Calculated properties

crystal; theory; remark; result; experiment
MoSi2 on Ge(001); r2SCAN with HSE06 band edges; -; "barrier height ΦBn 0.68 eV; barrier height ΦBp -0.03 eV"; -
Ta₂Zr₂O₉ deposited on InAlAs₂; r2SCAN with hybrid band edges; "a learned potential made the glass; this method failed its lab check"; "conduction-band offset (Ta₂Zr₂O₉ minus InAlAs₂) 1.15 eV; valence-band offset (InAlAs₂ minus Ta₂Zr₂O₉) 3.04 eV"; -
C15 YNi₂(111) deposited on tetragonal BaO₂(110); r2SCAN+rVV10 with HSE06 band edges; this method failed a lab check: a barrier's change between two metals on one substrate; "barrier height ΦBn 0.47 eV; barrier height ΦBp 3.39 eV"; -
Cd₂SeTe(001)–Zr₃In interface; r2SCAN with HSE06 band edges; this method failed its lab check; "barrier height ΦBn -0.34 eV; barrier height ΦBp 1.44 eV"; -
rhombohedral Bi(011̄2) deposited on rhombohedral Ga₂O₃(0001); r2SCAN+rVV10 with HSE06 band edges; this method failed a lab check: a barrier's change between two metals on one substrate; "barrier height ΦBn 1.48 eV; barrier height ΦBp 3.15 eV"; -
L12 HfIr₃(110) deposited on rhombohedral KSmS₂(101̄4); r2SCAN+rVV10 with HSE06 band edges; "this method failed a lab check: a barrier's change between two metals on one substrate; 4f levels left out"; "barrier height ΦBn 1.18 eV; barrier height ΦBp 1.91 eV"; -
marcasite-type CuSe₂(010) deposited on rhombohedral CaPtF₆(011̄2); r2SCAN+rVV10 with HSE06 band edges; this method failed a lab check: a barrier's change between two metals on one substrate; "barrier height ΦBn 0.77 eV; barrier height ΦBp 3.88 eV"; -
Cmce CoGe2(201) on R-3m Cs2O(10-14); r2SCAN+rVV10 with HSE06 band edges; this method failed a lab check: a barrier's change between two metals on one substrate; "barrier height ΦBn 1.22 eV; barrier height ΦBp 1.05 eV"; -
AlP(110)–Pb interface; r2SCAN with HSE06 band edges; "this method failed a lab check: a barrier's change between two contacts on one III–V crystal; this method failed a lab check: a barrier's change between two nitrides or other such compounds on Si or Ge"; "barrier height ΦBn 0.98 eV; barrier height ΦBp 1.27 eV"; -
hexagonal NbN(101̄0) deposited on orthorhombic NdGaO₃(001); r2SCAN+rVV10 with HSE06 band edges; "this method failed a lab check: a barrier's change between two metals on one substrate; 4f levels left out"; "barrier height ΦBn 2.00 eV; barrier height ΦBp 3.67 eV"; -
β-Ga₂O₃(001)–Cu interface; r2SCAN with HSE06 band edges; this method failed its lab check; "barrier height ΦBn 1.39 eV; barrier height ΦBp 2.80 eV"; Cu on Ga2O3 (β): Schottky barrier for electrons = 0.98 eV (6e+16 carriers per cm³, n-type, plain Schottky diode, ideality factor 1.05, I-V)
Ga₂AsP(001)–Er₃Si₅ interface; r2SCAN with HSE06 band edges; "this method failed a lab check: a barrier's change between two contacts on one III–V crystal; this method failed a lab check: a barrier's change between two nitrides or other such compounds on Si or Ge; 4f levels left out"; "barrier height ΦBn 0.67 eV; barrier height ΦBp 1.14 eV"; -
hexagonal C(0001) deposited on cubic ZnS(110); r2SCAN+rVV10 with HSE06 band edges; this method failed a lab check: a barrier's change between two metals on one substrate; "barrier height ΦBn 1.32 eV; barrier height ΦBp 2.08 eV"; -
tetragonal TaP(001) deposited on tetragonal AgAlSe₂(110); r2SCAN+rVV10 with HSE06 band edges; this method failed a lab check: a barrier's change between two metals on one substrate; "barrier height ΦBn 0.848 eV; barrier height ΦBp 1.46 eV"; -
B₀.₇In₀.₃O₁.₅ deposited on GaN; r2SCAN with hybrid band edges; "a learned potential made the glass; this method failed a lab check: barrier for electrons"; conduction-band offset (B₀.₇In₀.₃O₁.₅ minus GaN) 1.15 eV; -
interface between Ni(111) and β-YF3-type YF₃(010); r2SCAN+rVV10 with HSE06 band edges; -; barrier height ΦBn 3.92 eV; -
InGaP₂(001)–Cr₃Si interface; r2SCAN with HSE06 band edges; "this method failed a lab check: a barrier's change between two contacts on one III–V crystal; this method failed a lab check: a barrier's change between two nitrides or other such compounds on Si or Ge"; "barrier height ΦBn 0.94 eV; barrier height ΦBp 0.79 eV"; -
bcc Na(110) deposited on orthorhombic CaB₂O₄(001); r2SCAN+rVV10 with HSE06 band edges; this method failed a lab check: a barrier's change between two metals on one substrate; "barrier height ΦBn 1.65 eV; barrier height ΦBp 5.57 eV"; -
hexagonal Ru(0001) deposited on tetragonal BaTiO₃(110); r2SCAN+rVV10 with HSE06 band edges; this method failed a lab check: a barrier's change between two metals on one substrate; "barrier height ΦBn 0.0642 eV; barrier height ΦBp 3.22 eV"; -
NbB2 on ZnS(001); r2SCAN with HSE06 band edges; "this method failed a lab check: a barrier's change between two contacts on one III–V crystal; this method failed a lab check: a barrier's change between two nitrides or other such compounds on Si or Ge"; "barrier height ΦBn 1.15 eV; barrier height ΦBp 2.21 eV"; -
Si₀.₇Y₀.₃O₁.₈₅ deposited on 4H-SiC; r2SCAN with hybrid band edges; "a learned potential made the glass; this method failed a lab check: barrier for electrons"; conduction-band offset (Si₀.₇Y₀.₃O₁.₈₅ minus 4H-SiC) 1.96 eV; -
orthorhombic YSi(001) deposited on tetragonal Ag₂BaGeS₄(100); r2SCAN+rVV10 with HSE06 band edges; this method failed a lab check: a barrier's change between two metals on one substrate; "barrier height ΦBn 0.59 eV; barrier height ΦBp 1.03 eV"; -
interface between Ag(001) and rhombohedral trifluoride-type AlF₃(112̄0); r2SCAN+rVV10 with HSE06 band edges; -; barrier height ΦBn 1.50 eV; -
Pm-3m BaMoO3(111) on P63/mmc MoTe2(0001); r2SCAN+rVV10 with HSE06 band edges; this method failed a lab check: a barrier's change between two metals on one substrate; "barrier height ΦBn 0.506 eV; barrier height ΦBp 0.702 eV"; -
P63/mmc Mg(0001) on P-62m NaO(0001), fit 2; r2SCAN+rVV10 with HSE06 band edges; this method failed a lab check: a barrier's change between two metals on one substrate; "barrier height ΦBn 1.17 eV; barrier height ΦBp 2.81 eV"; -
graphite/ML GaTe contact; r2SCAN+rVV10 with HSE06 band edges; this method failed a lab check: a barrier's change between two contacts, against spectra; "barrier height ΦBn 1.06 eV; barrier height ΦBp 1.063 eV"; -
InGaAs₂(110)–Zr₅Si₃ interface; r2SCAN with HSE06 band edges; "this method failed a lab check: a barrier's change between two contacts on one III–V crystal; this method failed a lab check: a barrier's change between two nitrides or other such compounds on Si or Ge"; "barrier height ΦBn -0.383 eV; barrier height ΦBp 0.902 eV"; -
RhTe₂/ML SnSe₂ contact; r2SCAN+rVV10 with HSE06 band edges; this method failed a lab check: a barrier's change between two contacts, against spectra; "barrier height ΦBn 0.137 eV; barrier height ΦBp 1.30 eV"; -
hexagonal WN(101̄0) deposited on tetragonal PbF₄(001); r2SCAN+rVV10 with HSE06 band edges; this method failed a lab check: a barrier's change between two metals on one substrate; "barrier height ΦBn -0.0426 eV; barrier height ΦBp 3.80 eV"; -
cubic Fe(100) deposited on rock-salt MgO(100); r2SCAN+rVV10 with HSE06 band edges; this method failed a lab check: a barrier's change between two metals on one substrate; "barrier height ΦBn 2.21 eV; barrier height ΦBp 4.48 eV"; Fe on MgO: Schottky barrier for electrons = 3.83 eV (from measured valence offset and MgO gap 7.83 eV, XPS core-level), Schottky barrier for holes = 4 eV (insulating MgO film, Fermi level to MgO valence band, XPS core-level)
CdSe(0001̄)–Ti interface; r2SCAN with HSE06 band edges; "this method failed a lab check: a barrier's change between two contacts on one III–V crystal; this method failed a lab check: a barrier's change between two nitrides or other such compounds on Si or Ge"; "barrier height ΦBn 0.25 eV; barrier height ΦBp 1.17 eV"; -
Sn(100)/ML WSe₂ contact; r2SCAN+rVV10 with HSE06 band edges; this method failed a lab check: a barrier's change between two contacts, against spectra; "barrier height ΦBn 0.868 eV; barrier height ΦBp 0.881 eV"; -